Simulation summary

Task: estimate the r2SCAN meta-GGA result for Ba2RhPd4Sb3 in No. 115.
Answer: DOS at the Fermi level (SOC included) 0.74 per eV per atom

Task: estimate the r2SCAN meta-GGA result for P incorporated on the Si site (P(Si)) in amorphous SiNO (atomic ratio Si:N:O = 40:40:20) (mean over sites) (remark: the same calculation in HSE06 failed its lab check in oxides; a learned potential made the glass).
Answer: (0/+) CTL above the VBM 2.55 eV, acceptor ionization energy (−/0) 2.16 eV and (−/+) CTL above the VBM 2.36 eV